With r²SCAN, we obtain for In2 Ir5 Sn5 (I4mm) a mean ε2 over 800–2500 nm (interband only, no Drude term) of 27.
With MACE-MPA-0 (machine-learned potential), we obtain for Hg1 Pt1 Ti1 (P4/nmm) ([100], [001] shear strain component = +1.2%) a min. optical phonon freq. at Γ (imag. as negative) of 38.96 1/cm.
With PET-OMat-S (machine-learned potential), we obtain for Y2Ag (I4/mcm) a min. optical phonon freq. at Γ (imag. as negative) of 55.09 1/cm.
Calculations on a vacancy on the Sb sublattice (V(Sb)) in Co1 S3 Sb1 (Pnma) with r2SCAN with HSE06 band edges (remark: further charges may be stable) yield a transition level (+/-) above Ev of 0.08 eV, a transition level (+/-) below Ec of 0.98 eV, a transition level (-/3-) above Ev of 0.65 eV and a transition level (-/3-) below Ec of 0.40 eV.
With r2SCAN shifted to the HSE06 gap, we obtain for Au2 Cd1 F8 (P4/mcc) a static refractive index n(0) of 1.66, a high-frequency dielectric constant ε∞ of 2.76, a refractive index at 589 nm of 1.69, an optical anisotropy Δn in the long-wavelength limit of 0.098, a birefringence at a wavelength of 589 nm of 0.107 and an Abbe number of 37.
Calculations on Cd1 Cl5 Li1 Na2 (Cmc21) with r²SCAN yield an effective mass of electrons of 0.46 m0.
Calculations on Cmce BaSiN2(010) on Pmc21 AlGaN2(100) [wurtzite (11-20)] with r2SCAN+rVV10 yield an ideal work of separation (W_sep) of 0.615 J m⁻², a minimum distance across the interface d_min of 2.24 angstrom and a dipole potential step across the interface of -2.90 eV.
Calculations on K3Na3MgBr8 (R-3m) with HSE yield a calculated electronic band gap of 5.43 eV.
Calculations on Al1 Mo2 V2 (C2/m) with r²SCAN yield a shear modulus G of 75.6 GPa, an elastic modulus of 200 GPa, a Poisson's ratio of 0.33, a mass per unit volume of 7.33 g/cm³, a bulk modulus of 192 GPa and a universal elastic anisotropy index of 0.20.
With r²SCAN, we obtain for B4 O8 Th1 (C2/c) a percent change in lattice parameter a per 1% change in volume of 0.24, a per cent change in b-axis length for a unit-cell volume change of 1 per cent of 0.35 and a percentage change in lattice constant c for a volume change of 1% of 0.41.
With r²SCAN, we obtain for CaPdAs2 (Cmcm) an imaginary part of the interband dielectric function at 3 eV of 13 and an imaginary part of the interband dielectric function at 5 eV of 9.2.
With r²SCAN, we obtain for the Sc 2p photoelectron line of delafossite CuScO2 (R-3m) (reference: scandium, in space group 194) a core-level binding energy referenced to the VBM of 399.77 eV, a XPS binding energy shift of 1.47 eV, a core-level shift excluding final-state screening of -0.71 eV and a relaxation contribution to the binding energy shift of 2.18 eV.
With r²SCAN, we obtain for TiNbOs (Cmcm) a formation enthalpy of -0.53 eV/atom.
With r2SCAN+U+rVV10, we obtain for Br8 Cr1 K3 Tl3 (C2/m) an electron effective mass along c of 2.0 m0 and a conduction-band effective mass along b of 4.5 m0.
Calculations on LaMn2GeSi (I4mm) with AM05 yield a total magnetic moment per atom of 0.70 μB per atom.
With r2SCAN+rVV10 shifted to the HSE06 gap, we obtain for C14H14N8NiO2 (P21/c) a static refractive index n(0) of 1.86, a high-frequency dielectric constant ε∞ of 3.47, a refractive index at 589 nm of 1.93, an optical anisotropy Δn in the long-wavelength limit of 0.455, a birefringence at a wavelength of 589 nm of 0.511 and an Abbe number of 15.